r²SCAN predicts that AuPd4Ac (Cmmm) has a magnetic moment of 0.00 μB/formula unit.

r²SCAN gives InCu4Zr (F-43m) a magnetic moment of 0.00 μB/formula unit.

r²SCAN gives In2Nb2TiLi (P4/mmm) a magnetic moment of 0.00 μB/formula unit.

r²SCAN gives OsPaCsO6 (Imma) a magnetic moment of 0.00 μB/formula unit.

r²SCANh predicts that Mg3Hg2Se5 (I-4m2) has a magnetic moment of 0.00 μB/formula unit.

r²SCAN+rVV10 gives As2Te2S (P2_1/c) a magnetic moment of 0.00 μB/formula unit.

r²SCAN+rVV10 predicts that ScC3Bi4 (R-3m) has a magnetic moment of 0.00 μB/formula unit.

r²SCAN+rVV10 gives IrWO5 (Pnma) (remark: the magnetic order is undecided) a magnetic moment of 0.30 μB/formula unit.

r²SCAN gives MoVLaCaO6 (P2_1) a magnetic moment of 0.00 μB/formula unit.

LDA predicts that NiCo3 (Pm-3m) has a magnetic moment of 5.43 μB/formula unit.

r²SCAN gives TiGa2O2 (P2/c) (remark: the magnetic order is undecided) a magnetic moment of 0.07 μB/formula unit.

PBEsol predicts that GaRu3 (Fm-3m) (remark: another spin order may be lower) has a magnetic moment of 1.29 μB/formula unit.

WC predicts that GaCuMn (P6_3/mmc) (remark: other calculations of this phase find no net moment) has a magnetic moment of 3.05 μB/formula unit.

r²SCAN predicts that InAg5Ca (I-4m2) has a magnetic moment of 0.00 μB/formula unit.

PBEsol predicts that In3Sr7N2 (Cmmm) has a magnetic moment of 0.00 μB/formula unit.

r²SCAN+D4 gives Se2O4 (P-1) a magnetic moment of 0.00 μB/formula unit.